Simulation summary

We ran DFT-PBE on PtCoGeSi (space group Pmn2_1) and found that its unit cell volume is 114.5 Å³, its number of atoms in the cell is 8 and its volume per atom is 14.32 Å³. We ran TPSS on CsHgSe (space group Cmcm) and found that its cell volume is 470.4 Å³ and its number of atoms in the cell is 12. We ran DFT (r2SCAN) on Ti3MoC4 (space group I4/mmm) and found that its cell volume V is 161.8 Å³, its number of atoms in the cell is 16 and its volume per atom is 10.11 Å³. When SrCr5Se8 (space group Cm) is calculated with DFT (r2SCAN), the unit cell volume (28 atoms) is 607.6 Å³. We ran DFT (r2SCAN) on Cs3VO4 (space group Pnma) and found that its volume of the unit cell is 741.1 Å³ and its number of atoms in the cell is 32. When Ti4MoWP4 (space group P4/m) is calculated with PET-OMAD-S (machine-learned potential), the unit cell volume is 137.1 Å³ and the number of formula units Z is 1. When ZnCrF6 (space group R-3) is calculated with HISS, the conventional cell volume (hexagonal axes) is 307.3 Å³ and the number of atoms in the cell is 24. We ran hybrid DFT (HSE06) on ScCoC2 (space group Amm2) and found that its unit cell volume (8 atoms) is 82.25 Å³.